First-principles data

| Compound | Symmetry | System | Method | Result |
|---|---|---|---|---|
| pseudowollastonite-type SrGeO₃ | C2/c | negative charge carriers (e⁻) | r²SCAN+SOC | Seebeck coefficient at 900 K (doping 1e+18 per cm³) -535 μV/K; Seebeck coefficient at 900 K (doping 1e+19 per cm³) -339 μV/K; Seebeck coefficient at 900 K (doping 1e+20 per cm³) -157 μV/K |
| cubic CuAuBa₂ | Fm3̄m | - | hybrid DFT (HSE06) | calculated band gap 0.00 eV |